Calculated properties

Nd₄N₂Te₃ (space group Pnma, no. 62), at a temperature of 300 K by r2SCAN+rVV10 → cubic force at classical thermal amplitudes (% of harmonic) 15, 4ph percentage of the scattering rate of heat-carrying modes 5, 100 × κC/(κP + κC) 17
Sc₂Mg₃Ge (space group Pm, no. 6), at the lattice parameters of Sc₂Pb₃Ge by rev-vdW-DF2 → mean density of states in a window of roughly ±0.2 eV centred on EF 0.662 states/eV per atom
LiTlCe₂Br₈ (space group P2/m, no. 10) by r2SCAN+U → ΔE_hull 72 meV/atom, ρ 4.31 g/cc
LaAuInGa2 (space group Imm2) by PBEsol → bulk modulus K 84 GPa
Ta₅Se₄ (space group I4/m, no. 87) by PET-OMAD-S (machine-learned potential) → formation energy from the elements -0.6 eV/atom
corundum-type In2O3 (space group R-3c), at 300 K by r2SCAN → single-grain lattice thermal conductivity κl (a axis, 100 nm grain) 8.1 W m-1 K-1, κL ∥ b (within one 100 nm grain) 8.1 W m-1 K-1, κL ∥ c (within one 100 nm grain) 7.3 W m-1 K-1
BaNdAl3O7 (space group Cmm2) by Slack's formula on r2SCAN's elastic constants → Slack-model lattice thermal conductivity κL at 300 K 4.2 W m-1 K-1
Cmcm Sr₃Sn₂O₇ (100)/Cmcm BaZnOS (010) interface by r2SCAN+rVV10 → work of separation W_sep 0.37 J/m², shortest distance across the interface 2.89 Å, interfacial dipole energy -1.17 eV